First-principles data

L10 PtCo [P4/mmm], W at infinite dilution
functional: r2SCAN
remark: it replaces Co
ΔH_soln (at solute saturation): 0.32 eV
volume change ΔV: 4.6 Å³ per solute atom
μ_solute: -0.3 μB

ZrKNO5 [C2/c]
functional: r2SCAN
lowest zone-center optical phonon frequency (negative if imaginary): -188.2 cm^-1
average electronic part of the relative permittivity: 3.732
long-wavelength index of refraction (isotropic average): 1.932

scheelite-type europium(II) tungstate
functional: PBE
net magnetization: 1.17 μB per atom

orthorhombic NdRhO3 (100) on hexagonal BeO (10-10)
functional: r2SCAN+rVV10
separation work: 1.47 J/m^2
shortest interfacial contact distance: 1.56 Å
interface dipole: -0.667 eV

Ba4As2S [I-42d], electrons
functional: HSE06+SOC
Seebeck coefficient (1e+18 cm⁻³ doping, 900 K): -647 μV K⁻¹
Seebeck coefficient (1e+19 cm⁻³ doping, 900 K): -450 μV K⁻¹
Seebeck coefficient (1e+20 cm⁻³ doping, 900 K): -258 μV K⁻¹
Seebeck coefficient (1e+21 cm⁻³ doping, 900 K): -103 μV K⁻¹

Fe2BaRbBr8 [P-1]
functional: r2SCAN+U+rVV10
net magnetization: 0.00 μB per atom

In3Pt4Ba2 [Cmce]
functional: r2SCAN
worst-axis resistivity scaling figure of merit ρ0 × λ: 27.6 ×10⁻¹⁶ Ω m²

Ni2Ti4O [Fd-3m]
functional: PBEsol
site-resolved spin magnetic moment of Ni: 0.05 μB